compound  method  remark  result
La₂SiO₅(010)/BaAl₂O₄(0001) stack  r2SCAN+rVV10 with HSE06 band edges  -  valence band lineup (La₂SiO₅ measured from BaAl₂O₄) 0.10 eV; conduction band lineup (La₂SiO₅ measured from BaAl₂O₄) 0.70 eV
SrTiO₃(100)/La₄Ti₃O₁₂(101̄4) stack  r2SCAN+rVV10 with HSE06 band edges  -  valence band lineup (SrTiO₃ measured from La₄Ti₃O₁₂) 0.0614 eV; conduction band lineup (SrTiO₃ measured from La₄Ti₃O₁₂) -1.10 eV
SrO₂(001)/Zr₃GeO₈(001) stack  r2SCAN+rVV10 with HSE06 band edges  -  valence band lineup (SrO₂ measured from Zr₃GeO₈) 1.72 eV; conduction band lineup (SrO₂ measured from Zr₃GeO₈) 0.70 eV
Ta₃N₅(001)/RbF(100) stack  r2SCAN+rVV10 with HSE06 band edges  -  valence band lineup (Ta₃N₅ measured from RbF) 4.53 eV; conduction band lineup (Ta₃N₅ measured from RbF) -0.978 eV
InGaP₂(112) [zincblende (110)]/HoAuSn(110) stack  r2SCAN+rVV10 with HSE06 band edges  4f levels left out  valence band lineup (InGaP₂ measured from HoAuSn) -1.10 eV; conduction band lineup (InGaP₂ measured from HoAuSn) 0.64 eV
I4/mmm Th2N2Te(101) on P42/nmc ZrO2(101)  r2SCAN+rVV10 with HSE06 band edges  -  valence band lineup (Th₂N₂Te measured from ZrO₂) 3.19 eV; conduction band lineup (Th₂N₂Te measured from ZrO₂) -0.456 eV
Sr₃Sn₂O₇(100)/RbHoO₂(0001) stack  r2SCAN+rVV10 with HSE06 band edges  4f levels left out  valence band lineup (Sr₃Sn₂O₇ measured from RbHoO₂) -3.16 eV; conduction band lineup (Sr₃Sn₂O₇ measured from RbHoO₂) -4.10 eV
Fm-3m KBr(100) on P63/mmc InGaO3(10-12)  r2SCAN+rVV10 with HSE06 band edges  -  valence band lineup (KBr measured from InGaO₃) 1.36 eV; conduction band lineup (KBr measured from InGaO₃) 3.58 eV
trigonal GeO₂(101̄0)/InGaN₂(010) [wurtzite (10-10)] stack  r2SCAN+rVV10 with HSE06 band edges  -  valence band lineup (GeO₂ measured from InGaN₂) -2.39 eV; conduction band lineup (GeO₂ measured from InGaN₂) 1.44 eV
CaZrO₃(001)/Ba₃V₂O₈(011̄2) stack  r2SCAN+rVV10 with HSE06 band edges  -  valence band lineup (CaZrO₃ measured from Ba₃V₂O₈) 0.57 eV; conduction band lineup (CaZrO₃ measured from Ba₃V₂O₈) 0.86 eV
YNiSb(110)/GaAs(110) stack  r2SCAN+rVV10 with HSE06 band edges  -  valence band lineup (YNiSb measured from GaAs) 0.274 eV; conduction band lineup (YNiSb measured from GaAs) -0.631 eV
MoO₃(100)/CdZnTe₂(100) [zincblende (110)] stack  r2SCAN+rVV10 with HSE06 band edges  -  valence band lineup (MoO₃ measured from CdZnTe₂) -3.13 eV; conduction band lineup (MoO₃ measured from CdZnTe₂) -1.46 eV
SrCl₂(111)/HfS₂(0001) stack  r2SCAN+rVV10 with HSE06 band edges  -  valence band lineup (SrCl₂ measured from HfS₂) -1.45 eV; conduction band lineup (SrCl₂ measured from HfS₂) 3.35 eV
CaSe(100)/CdBr₂(0001) [4H polytype] stack  r2SCAN+rVV10 with HSE06 band edges  -  valence band lineup (CaSe measured from CdBr₂) 3.00 eV; conduction band lineup (CaSe measured from CdBr₂) 1.96 eV
R-3m RbNdSe2(10-11) on P-4m2 InGaP2(100) [zincblende (110)]  r2SCAN+rVV10 with HSE06 band edges  4f levels left out  valence band lineup (RbNdSe₂ measured from InGaP₂) -0.72 eV; conduction band lineup (RbNdSe₂ measured from InGaP₂) 0.01 eV
ferroelectric orthorhombic HfO₂(210)/CuAlS₂(101) stack  r2SCAN+rVV10 with HSE06 band edges  -  valence band lineup (HfO₂ measured from CuAlS₂) -3.38 eV; conduction band lineup (HfO₂ measured from CuAlS₂) -0.476 eV
HfSe₃(101̄)/AlInAs₂(100) [zincblende (110)] stack  r2SCAN+rVV10 with HSE06 band edges  -  valence band lineup (HfSe₃ measured from AlInAs₂) 1.24 eV; conduction band lineup (HfSe₃ measured from AlInAs₂) 0.666 eV
CdP₂(010)/ZrSe₂(0001) stack  r2SCAN+rVV10 with HSE06 band edges  -  valence band lineup (CdP₂ measured from ZrSe₂) 0.341 eV; conduction band lineup (CdP₂ measured from ZrSe₂) 1.61 eV
AgGaS₂(110)/InOF(100) stack  r2SCAN+rVV10 with HSE06 band edges  -  valence band lineup (AgGaS₂ measured from InOF) 2.44 eV; conduction band lineup (AgGaS₂ measured from InOF) 1.57 eV
Pna21 ZnGeN2(010) on Pcca BiGaO3(001)  r2SCAN+rVV10 with HSE06 band edges  -  valence band lineup (ZnGeN₂ measured from BiGaO₃) -0.31 eV; conduction band lineup (ZnGeN₂ measured from BiGaO₃) 0.01 eV
MgS(100)/cubic GeTe(100) stack  r2SCAN+rVV10 with HSE06 band edges  -  valence band lineup (MgS measured from GeTe) -1.90 eV; conduction band lineup (MgS measured from GeTe) 1.65 eV
Ba₄Sb₂O(001)/InGaN₂(010) [wurtzite (10-10)] stack  r2SCAN+rVV10 with HSE06 band edges  -  valence band lineup (Ba₄Sb₂O measured from InGaN₂) 1.03 eV; conduction band lineup (Ba₄Sb₂O measured from InGaN₂) 0.39 eV
TiPtSn(110)/FeSi(110) stack  r2SCAN+rVV10 with HSE06 band edges  -  valence band lineup (TiPtSn measured from FeSi) -0.0160 eV; conduction band lineup (TiPtSn measured from FeSi) -0.266 eV
GeSe(100)/BeSiN₂(120) stack  r2SCAN+rVV10 with HSE06 band edges  -  valence band lineup (GeSe measured from BeSiN₂) 2.48 eV; conduction band lineup (GeSe measured from BeSiN₂) -2.69 eV
ZnGa₂O₄(110)/Pb₂O₃(101̄) stack  r2SCAN+rVV10 with HSE06 band edges  -  valence band lineup (ZnGa₂O₄ measured from Pb₂O₃) -0.718 eV; conduction band lineup (ZnGa₂O₄ measured from Pb₂O₃) 1.71 eV
AlP(111)A/Mg₂Ge(111) stack  r2SCAN+rVV10 with HSE06 band edges  -  valence band lineup (AlP measured from Mg₂Ge) -1.15 eV; conduction band lineup (AlP measured from Mg₂Ge) 0.69 eV
LiBr(100)/MgSe(100) stack  r2SCAN+rVV10 with HSE06 band edges  -  valence band lineup (LiBr measured from MgSe) -2.16 eV; conduction band lineup (LiBr measured from MgSe) 1.44 eV
AlInAs₂(100) [zincblende (110)]/SrGd₂O₄(001) stack  r2SCAN+rVV10 with HSE06 band edges  4f levels left out  valence band lineup (AlInAs₂ measured from SrGd₂O₄) 2.49 eV; conduction band lineup (AlInAs₂ measured from SrGd₂O₄) -1.20 eV
P42/nmc ZrO2(100) on Fddd Sc2S3(001)  r2SCAN+rVV10 with HSE06 band edges  -  valence band lineup (ZrO₂ measured from Sc₂S₃) -1.88 eV; conduction band lineup (ZrO₂ measured from Sc₂S₃) 1.88 eV
InP(110)/cubic CdSe(110) stack, fit 2  r2SCAN+rVV10 with HSE06 band edges  this method missed its lab check  valence band lineup (InP measured from CdSe) 0.43 eV; conduction band lineup (InP measured from CdSe) 0.42 eV
CaF₂(111)/CaWO₄(112) stack  r2SCAN+rVV10 with HSE06 band edges  -  valence band lineup (CaF₂ measured from CaWO₄) -1.05 eV; conduction band lineup (CaF₂ measured from CaWO₄) 2.86 eV
InN(101̄0)/ScAlN₂(100) [wurtzite (11-20)] stack  r2SCAN+rVV10 with HSE06 band edges  -  valence band lineup (InN measured from ScAlN₂) 0.505 eV; conduction band lineup (InN measured from ScAlN₂) -3.02 eV